DFT results

When TiNi5Pt6 (Cmmm) is calculated with DFT-r2SCAN, the magnetisation is 0.37 T and the spin polarisation at Fermi level is -55 %.
We ran DFT-r2SCAN on Mg2InUS6 (R3) and found that its magnetisation is 0.053 T.
We ran DFT-r2SCAN on Hf3Co2Ir (P4/mmm) and found that its magnetisation is 0.30 T and its spin polarisation at Fermi level is 42 %.
When UPd2P2 (P-3m1) is calculated with DFT-r2SCAN, the magnetisation is 0.33 T and the spin polarisation at Fermi level is 37 %.
When MgFe2Pd9 (P4/mmm) is calculated with DFT-r2SCAN, the magnetisation is 0.61 T and the spin polarisation at Fermi level is -49 %.
We ran DFT-r2SCAN on Ni3S4 (Fd-3m) and found that its magnetisation is 0.028 T and its spin polarisation at Fermi level is 59 %.
When NaTi4O8 (P-1) is calculated with r²SCAN+U, the magnetisation is 0.079 T.
We ran DFT-r2SCAN on HfCo5 (F-43m) and found that its magnetisation is 1.21 T and its spin polarisation at Fermi level is -53 %.